DFT results

| Formula | Space group | Functional | Result |
|---|---|---|---|
| monoclinic NbZrO$_4$ | P2$_1$ | LDA | volume of the conventional unit cell 131.7 Å³; number of formula units Z 2; volume per atom 10.97 Å³ |
| triclinic LiCo$_{15}$Te$_8$O$_{24}$F$_{16}$ | P1 | r²SCAN+U | volume of the conventional unit cell (64 atoms) 799.4 Å³ |
| spinel CdGa2O4 | Fd-3m | PW91 | volume of the conventional unit cell (Z = 8) 668.3 Å³ |
| tetragonal Ni$_2$EuLaO$_6$ | P4/mmm | PBEsol | volume of the conventional unit cell (10 atoms) 106.1 Å³ |
| CsCl-type MnZn | - | LAK | volume of the conventional unit cell (2 atoms) 30.58 Å³ |
| orthorhombic W$_3$Ta$_2$N$_5$ | Amm2 | PET-OMat-S (machine-learned potential) | volume of the conventional unit cell 212.2 Å³; number of atoms in the cell 20 |
| Co3NiGe2 | Pm | MACE-MPA-0 (machine-learned potential) | volume of the conventional unit cell (12 atoms) 139.5 Å³ |
| monoclinic Pb$_2$MgCaP$_4$ | C2 | PBEsol | volume of the conventional unit cell 452.1 Å³; number of atoms in the cell 16 |
| monoclinic AuLa$_4$ | C2/m | PBEsol | volume of the conventional unit cell 620.2 Å³; number of atoms in the cell 20 |
| CuPt-type In$_{0.5}$Al$_{0.5}$P | - | GFN1-xTB (tight binding) | volume of the conventional unit cell (hexagonal axes) 285.5 Å³; number of atoms in the cell 12 |
| hexagonal ordered In$_{0.5}$Ga$_{0.5}$S | P6$_3$mc | SevenNet-l3i5+D3(BJ) (machine-learned potential) | volume of the conventional unit cell 191.9 Å³; number of atoms in the cell 8 |
| rhombohedral Bi$_2$MnSe$_2$Te$_2$ | R3m | PBE+D3(BJ) | volume of the conventional unit cell (hexagonal axes) 584.7 Å³; number of atoms in the cell 21; volume per atom 27.84 Å³ |
| tetragonal ZnAg$_5$P | P4/mmm | r²SCAN+SOC | volume of the conventional unit cell 122.2 Å³; number of atoms in the cell 7; volume per atom 17.46 Å³ |
| tetragonal AlCu$_3$Pt$_4$ | I4/mmm | r2SCAN | volume of the conventional unit cell (16 atoms) 217.8 Å³ |
| rhombohedral TaTl$_3$TeS$_3$ | R3m | r²SCAN+rVV10 | volume of the conventional unit cell (hexagonal axes, 24 atoms) 728.4 Å³ |
| YPd | Cmcm | MACE-MPA-0 (machine-learned potential) | volume of the conventional unit cell (Z = 4) 183.1 Å³ |
| monoclinic Sr$_2$GeO$_2$Se$_2$ | C2/m | MACE-MPA-0 (machine-learned potential) | volume of the conventional unit cell (14 atoms) 288.6 Å³ |
| In4Al3N6As | R3m | PBEsol | volume of the conventional unit cell (hexagonal axes) 622.3 Å³; number of formula units Z 3 |
| cubic Ga$_{12}$Rb$_5$Ge$_{14}$As$_8$ | F$\bar{4}$3m | r²SCAN+rVV10 | volume of the conventional unit cell 3795 Å³; number of formula units Z 4 |
| Sr3LaSe4 | Cmmm | PBEsol | volume of the conventional unit cell 462.2 Å³; number of formula units Z 2 |
| rhombohedral V$_2$CaBa$_2$O$_8$ | R$\bar{3}$m | HSE06 | volume of the conventional unit cell (hexagonal axes, 39 atoms) 588.3 Å³ |
| monoclinic ordered In$_{0.5}$Ga$_{0.5}$P | Cm | GFN1-xTB (tight binding) | volume of the conventional unit cell 384.7 Å³; number of atoms in the cell 16 |
| rhombohedral ScPSe$_3$ | R$\bar{3}$ | r²SCAN+rVV10 | volume of the conventional unit cell (hexagonal axes) 713.7 Å³; number of formula units Z 6; volume per atom 23.79 Å³ |
| rhombohedral AlIn$_4$P$_3$As$_2$ | R3m | PET-OMAD-S+D3(BJ) (machine-learned potential) | volume of the conventional unit cell (hexagonal axes) 740.7 Å³; number of formula units Z 3 |
| β-K2SO4-type barium orthosilicate | - | HSE06 | volume of the conventional unit cell (Z = 4) 448.6 Å³ |
| Hg2GeO4 | Fddd | r²SCAN+U | volume of the conventional unit cell (Z = 8) 830.5 Å³ |
| tetragonal GaAl$_3$Co$_4$Ge$_4$ | I4mm | r2SCAN | volume of the conventional unit cell 338.3 Å³; number of atoms in the cell 24 |
| Ti3O | P-31m | r2SCAN | volume of the conventional unit cell 108.8 Å³; number of atoms in the cell 8 |
| Zn5Hg2S6Se | Imm2 | HSE06 | volume of the conventional unit cell (Z = 2) 615.7 Å³; volume per atom 21.99 Å³ |
| cubic ytterbium hexaboride | Pm$\bar{3}$m | r2SCAN | volume of the conventional unit cell (7 atoms) 69.44 Å³ |
| orthorhombic chlorine azide | Cmc2$_1$ | HSE06+D3 | volume of the conventional unit cell (16 atoms) 289.9 Å³ |
| CaRhO6Br | P312 | CHGNet 0.3.0 (machine-learned potential) | volume of the conventional unit cell (Z = 1) 119.1 Å³ |